Computed values

| formula | space group | functional | result |
|---|---|---|---|
| Ca<sub>2</sub>NiPt<sub>3</sub> intermetallic | #166 | HSE | volume of the unit cell (hexagonal axes, 18 atoms) 320.0 Å³ |
| VPd<sub>12</sub> intermetallic | #204 | r²SCAN | volume of the conventional unit cell 395.2 Å³; number of formula units Z 2 |
| lead lutetium uranium oxide (PbLu<sub>2</sub>UO<sub>8</sub>) | #119 | HSE | unit cell volume (24 atoms) 288.7 Å³ |
| Ca4Fe9O17 | P1 | r2SCAN+U+rVV10 | unit cell volume 349.8 Å³; number of formula units Z 1 |
| ZrAlNi<sub>6</sub> intermetallic | #123 | MACE-MPA-0 (machine-learned potential) | unit cell volume (8 atoms) 99.11 Å³ |
| yttrium zinc nickel germanide (YZnNiGe<sub>2</sub>) | #119 | GGA-PBEsol | unit cell volume (10 atoms) 164.1 Å³ |
| TaNbC2 | P4/mmm | r²SCAN | cell volume 44.70 Å³; number of formula units Z 1 |
| chromium iron silicide (CrFeSi<sub>2</sub>) | #225 | OFR2 | volume of the unit cell 174.6 Å³; number of formula units Z 4 |
| lead zirconium oxide (PbZrO<sub>3</sub>) | #38 | PET-MAD-S 1.6 (machine-learned potential) | volume of the conventional unit cell (10 atoms) 146.4 Å³; volume per atom 14.64 Å³ |
| Ga<sub>8</sub>N<sub>5</sub>P<sub>3</sub> | #156 | rev-vdW-DF2 | unit cell volume 270.4 Å³; number of atoms in the cell 16 |
| TiRh<sub>4</sub>Zn<sub>2</sub>Sn intermetallic | #123 | r²SCAN | conventional cell volume (Z = 1) 115.0 Å³; volume per atom 14.37 Å³ |
| Al<sub>5</sub>In<sub>3</sub>N<sub>7</sub>P | #156 | r²SCAN | unit cell volume (Z = 1) 210.2 Å³ |
| potassium gadolinium telluride (KGdTe<sub>4</sub>) | #125 | r2SCAN+rVV10 | conventional cell volume (Z = 2) 405.5 Å³ |
| HfTiRhAu3 | P4mm, No. 99 | BLYP | volume of the conventional unit cell 110.3 Å³; number of formula units Z 1; volume per atom 18.38 Å³ |
| Fe7C3 | Pnma | r2SCANh | unit-cell volume 370.8 Å³; number of atoms in the cell 40 |
| titanium nickel platinum germanide (Ti<sub>2</sub>NiPtGe<sub>2</sub>) | #115 | LDA | conventional cell volume (Z = 1) 94.03 Å³ |
| TaNb<sub>6</sub> intermetallic | #139 | SevenNet-0 (machine-learned potential) | unit cell volume (Z = 2) 256.0 Å³; volume per atom 18.29 Å³ |
| Ni15Zn4Sn | P4/mmm | r²SCAN | unit cell volume 226.8 Å³; number of formula units Z 1 |
| ordered HfGe<sub>0.5</sub>Si<sub>0.5</sub> | #11 | r²SCAN | unit cell volume (8 atoms) 139.6 Å³ |
| ReMoO6 | P4mm | GGA-PBE | volume of the conventional unit cell (Z = 1) 110.1 Å³ |
| tetragonal BiOCl | - | r2SCAN+D4 | cell volume V 112.2 Å³; number of atoms in the cell 6 |
| Ca<sub>3</sub>O<sub>2</sub>Se | #164 | GGA-PBEsol | unit cell volume 102.1 Å³; number of atoms in the cell 6; volume per atom 17.02 Å³ |
| CuPdAu<sub>7</sub> intermetallic | #149 | rMS-RPBEl | cell volume V (9 atoms) 146.9 Å³ |
| scandium aluminum nitride (Sc<sub>2</sub>AlN<sub>3</sub>) | #164 | LDA | unit cell volume (6 atoms) 59.59 Å³ |
| theta-Ni2Si | P63/mmc | revTPSS | unit cell volume 63.37 Å³; number of atoms in the cell 6 |
| GeZrO<sub>3</sub> | #38 | GGA-PBEsol | volume of the conventional unit cell 139.9 Å³; number of atoms in the cell 10; volume per atom 13.99 Å³ |
| In3BiTe2 | I4/mmm | AM05 | volume of the conventional unit cell 355.0 Å³; number of atoms in the cell 12 |
| Ta<sub>4</sub>AlW<sub>5</sub> intermetallic | #123 | PET-OMAD-S (machine-learned potential) | unit cell volume 162.6 Å³; number of atoms in the cell 10 |
| TiNiAl<sub>2</sub> intermetallic | #63 | GGA-PBEsol | volume of the unit cell 227.4 Å³; number of atoms in the cell 16 |
| indium chromium oxide (In<sub>2</sub>CrO<sub>6</sub>) | #121 | r²SCAN | volume of the conventional unit cell 222.0 Å³; number of atoms in the cell 18; volume per atom 12.33 Å³ |
| A15 GaV<sub>3</sub> | - | vdW-DF2 | conventional cell volume (8 atoms) 115.2 Å³ |
| CaMg<sub>2</sub>Bi<sub>2</sub> intermetallic | #164 | GGA-PBE | cell volume 153.6 Å³; number of formula units Z 1 |